{"formula": "fcc scandium(III) hydride", "xc": "r2SCAN+SOC", "remark": "The undoped crystal's own electrons and holes change the coefficient by 10 μV/K or more up to 10²¹ per cm³ at 300 K, up to 10²¹ at 600 K and up to 10²¹ at 900 K, and the second set's often at heavier doping and lower temperature too. Those values, of which some even have their sign reversed, hang on the overlap, and on giving electrons and holes the same relaxation time. r2SCAN can close a real gap. HSE06 gives these bands no gap", "intrinsic conductivity per unit relaxation time (σ/τ) at T = 300 K [×10¹⁸ per Ω m s]": 140, "intrinsic conductivity per unit relaxation time (σ/τ) at T = 600 K [×10¹⁸ per Ω m s]": 140, "intrinsic conductivity per unit relaxation time (σ/τ) at T = 900 K [×10¹⁸ per Ω m s]": 160}
{"formula": "Ca₄PNSe", "sg": "Cmcm, orthorhombic", "xc": "HSE06+SOC", "conductivity-to-relaxation-time ratio (undoped, a direction, 900 K) [×10¹⁸ per Ω m s]": 0.00017, "intrinsic σ/τ along b at 900 K [×10¹⁸ per Ω m s]": 6.3e-05, "ratio of c-axis electrical conductivity to relaxation time at 900 K without doping [×10¹⁸ per Ω m s]": 0.00017}
{"formula": "Ba₃(BO₃)P", "sg": "P6₃/mmc, hexagonal", "xc": "r2SCAN+SOC", "intrinsic conductivity per unit relaxation time (σ/τ) at T = 900 K [×10¹⁸ per Ω m s]": 0.00032}
{"formula": "Ba₃Sr₂CaTe₆", "sg": "C2/m, monoclinic", "xc": "r2SCAN+SOC", "intrinsic conductivity per unit relaxation time (σ/τ) at T = 900 K [×10¹⁸ per Ω m s]": 0.00025}
{"formula": "hafnium diarsenide", "sg": "Pnma, orthorhombic", "xc": "r2SCAN+SOC", "remark": "The undoped crystal's own electrons and holes change the coefficient by 10 μV/K or more up to 10²⁰ per cm³ at 300 K, up to 10²⁰ at 600 K and up to 10²¹ at 900 K, and the second set's often at heavier doping and lower temperature too. Those values, of which some even have their sign reversed, hang on the overlap, and on giving electrons and holes the same relaxation time. r2SCAN can close a real gap", "intrinsic conductivity per unit relaxation time (σ/τ) at T = 300 K [×10¹⁸ per Ω m s]": 46, "intrinsic conductivity per unit relaxation time (σ/τ) at T = 600 K [×10¹⁸ per Ω m s]": 50, "intrinsic conductivity per unit relaxation time (σ/τ) at T = 900 K [×10¹⁸ per Ω m s]": 56}
{"formula": "Ba4YCuW2O12", "sg": "P4/mmm", "xc": "r2SCAN+SOC", "remark": "The undoped crystal's own electrons and holes change the coefficient by 10 μV/K or more up to 10²⁰ per cm³ at 300 K, up to 10²¹ at 600 K and up to 10²¹ at 900 K, and the second set's often at heavier doping and lower temperature too. Those values, of which some even have their sign reversed, hang on the gap, and on giving electrons and holes the same relaxation time. r2SCAN usually makes a gap too narrow. HSE06 gives these bands a gap of 1.37 eV", "intrinsic conductivity per unit relaxation time (σ/τ) at T = 300 K [×10¹⁸ per Ω m s]": 0.59, "intrinsic conductivity per unit relaxation time (σ/τ) at T = 600 K [×10¹⁸ per Ω m s]": 3.7, "intrinsic conductivity per unit relaxation time (σ/τ) at T = 900 K [×10¹⁸ per Ω m s]": 7.8}
{"formula": "CaY₂Te₄", "sg": "P2/m, monoclinic", "xc": "HSE06+SOC", "σ/τ (undoped, best-conducting axis, 600 K) [×10¹⁸ per Ω m s]": 0.00076, "σ/τ (undoped, best-conducting axis, 900 K) [×10¹⁸ per Ω m s]": 0.028, "electrical conductivity divided by relaxation time (undoped, second-best conducting axis, 600 K) [×10¹⁸ per Ω m s]": 0.00061, "electrical conductivity divided by relaxation time (undoped, second-best conducting axis, 900 K) [×10¹⁸ per Ω m s]": 0.022, "lowest principal conductivity over scattering time at 600 K without doping [×10¹⁸ per Ω m s]": 0.00030, "lowest principal conductivity over scattering time at 900 K without doping [×10¹⁸ per Ω m s]": 0.013}
{"formula": "HfZr2Pd4Sb4", "sg": "I-42m", "xc": "HSE06+SOC", "conductivity-to-relaxation-time ratio (undoped, a direction, 600 K) [×10¹⁸ per Ω m s]": 0.0028, "conductivity-to-relaxation-time ratio (undoped, a direction, 900 K) [×10¹⁸ per Ω m s]": 0.074, "ratio of c-axis electrical conductivity to relaxation time at 600 K without doping [×10¹⁸ per Ω m s]": 0.0020, "ratio of c-axis electrical conductivity to relaxation time at 900 K without doping [×10¹⁸ per Ω m s]": 0.065}
{"formula": "Ba2Cu2ThS5", "sg": "C2/m", "xc": "HSE06+SOC", "intrinsic conductivity per unit relaxation time (σ/τ) at T = 900 K [×10¹⁸ per Ω m s]": 0.00016}
{"formula": "AgV₃O₈", "sg": "P2₁/m, monoclinic", "xc": "r2SCAN+SOC", "remark": "The undoped crystal's own electrons and holes change the coefficient by 10 μV/K or more up to 10¹⁸ per cm³ at 600 K and up to 10²⁰ at 900 K, and the second set's often at heavier doping and lower temperature too. Those values, of which some even have their sign reversed, hang on the gap, and on giving electrons and holes the same relaxation time. r2SCAN usually makes a gap too narrow. HSE06 gives these bands a gap of 2.04 eV; The holes are so heavy that they may hop rather than move in bands, which the calculation assumes", "σ/τ (undoped, best-conducting axis, 600 K) [×10¹⁸ per Ω m s]": 0.0057, "σ/τ (undoped, best-conducting axis, 900 K) [×10¹⁸ per Ω m s]": 0.16, "electrical conductivity divided by relaxation time (undoped, second-best conducting axis, 600 K) [×10¹⁸ per Ω m s]": 0.00091, "electrical conductivity divided by relaxation time (undoped, second-best conducting axis, 900 K) [×10¹⁸ per Ω m s]": 0.018, "lowest principal conductivity over scattering time at 600 K without doping [×10¹⁸ per Ω m s]": 0.00055, "lowest principal conductivity over scattering time at 900 K without doping [×10¹⁸ per Ω m s]": 0.011}
{"formula": "RhSnS", "sg": "P2₁/c, monoclinic", "xc": "HSE06+SOC", "lowest principal conductivity over scattering time at 300 K without doping [×10¹⁸ per Ω m s]": 0.00015, "lowest principal conductivity over scattering time at 600 K without doping [×10¹⁸ per Ω m s]": 0.074, "lowest principal conductivity over scattering time at 900 K without doping [×10¹⁸ per Ω m s]": 0.73}
{"formula": "CuIn₂AsTe₂", "sg": "I-4m2, tetragonal", "xc": "HSE06+SOC", "conductivity-to-relaxation-time ratio (undoped, a direction, 300 K) [×10¹⁸ per Ω m s]": 0.00016, "conductivity-to-relaxation-time ratio (undoped, a direction, 600 K) [×10¹⁸ per Ω m s]": 0.033, "conductivity-to-relaxation-time ratio (undoped, a direction, 900 K) [×10¹⁸ per Ω m s]": 0.24, "ratio of c-axis electrical conductivity to relaxation time at 600 K without doping [×10¹⁸ per Ω m s]": 0.034, "ratio of c-axis electrical conductivity to relaxation time at 900 K without doping [×10¹⁸ per Ω m s]": 0.24}
{"formula": "HgZnTe₂", "sg": "Cm, monoclinic", "xc": "r2SCAN+SOC", "remark": "The undoped crystal's own electrons and holes change the coefficient by 10 μV/K or more up to 10¹⁸ per cm³ at 600 K and up to 10¹⁹ at 900 K, and the second set's often at heavier doping and lower temperature too. Those values, of which some even have their sign reversed, hang on the gap, and on giving electrons and holes the same relaxation time. r2SCAN usually makes a gap too narrow. HSE06 gives these bands a gap of 0.72 eV", "σ/τ (undoped, best-conducting axis, 300 K) [×10¹⁸ per Ω m s]": 0.0019, "σ/τ (undoped, best-conducting axis, 600 K) [×10¹⁸ per Ω m s]": 0.11, "σ/τ (undoped, best-conducting axis, 900 K) [×10¹⁸ per Ω m s]": 0.52, "electrical conductivity divided by relaxation time (undoped, second-best conducting axis, 300 K) [×10¹⁸ per Ω m s]": 0.0016, "electrical conductivity divided by relaxation time (undoped, second-best conducting axis, 600 K) [×10¹⁸ per Ω m s]": 0.10, "electrical conductivity divided by relaxation time (undoped, second-best conducting axis, 900 K) [×10¹⁸ per Ω m s]": 0.48}
{"formula": "silver gallium ditelluride", "sg": "P-4m2, tetragonal", "xc": "r2SCAN+SOC", "remark": "The undoped crystal's own electrons and holes change the coefficient by 10 μV/K or more up to 10¹⁹ per cm³ at 300 K, up to 10¹⁹ at 600 K and up to 10²⁰ at 900 K, and the second set's often at heavier doping and lower temperature too. Those values, of which some even have their sign reversed, hang on the gap, and on giving electrons and holes the same relaxation time. r2SCAN usually makes a gap too narrow. HSE06 gives these bands a gap of 0.31 eV", "conductivity-to-relaxation-time ratio (undoped, a direction, 300 K) [×10¹⁸ per Ω m s]": 0.43, "conductivity-to-relaxation-time ratio (undoped, a direction, 600 K) [×10¹⁸ per Ω m s]": 1.7, "conductivity-to-relaxation-time ratio (undoped, a direction, 900 K) [×10¹⁸ per Ω m s]": 4.2, "ratio of c-axis electrical conductivity to relaxation time at 300 K without doping [×10¹⁸ per Ω m s]": 0.24, "ratio of c-axis electrical conductivity to relaxation time at 600 K without doping [×10¹⁸ per Ω m s]": 1.2, "ratio of c-axis electrical conductivity to relaxation time at 900 K without doping [×10¹⁸ per Ω m s]": 3.1}
{"formula": "BaZnSn", "sg": "P6₃/mmc, hexagonal", "xc": "r2SCAN+SOC", "remark": "The undoped crystal's own electrons and holes change the coefficient by 10 μV/K or more up to 10²⁰ per cm³ at 300 K, up to 10²⁰ at 600 K and up to 10²¹ at 900 K, and the second set's often at heavier doping and lower temperature too. Those values, of which some even have their sign reversed, hang on the overlap, and on giving electrons and holes the same relaxation time. r2SCAN can close a real gap", "intrinsic conductivity per unit relaxation time (σ/τ) at T = 300 K [×10¹⁸ per Ω m s]": 46, "intrinsic conductivity per unit relaxation time (σ/τ) at T = 600 K [×10¹⁸ per Ω m s]": 48, "intrinsic conductivity per unit relaxation time (σ/τ) at T = 900 K [×10¹⁸ per Ω m s]": 51}
{"formula": "ZrNb₃O₆", "sg": "R-3, rhombohedral", "xc": "r2SCAN+SOC", "remark": "The undoped crystal's own electrons and holes change the coefficient by 10 μV/K or more up to 10¹⁸ per cm³ at 900 K, and the second set's often at heavier doping and lower temperature too. Those values hang on the gap, and on giving electrons and holes the same relaxation time. r2SCAN usually makes a gap too narrow. HSE06 gives these bands a gap of 1.93 eV", "intrinsic conductivity per unit relaxation time (σ/τ) at T = 600 K [×10¹⁸ per Ω m s]": 8e-05, "intrinsic conductivity per unit relaxation time (σ/τ) at T = 900 K [×10¹⁸ per Ω m s]": 0.0054}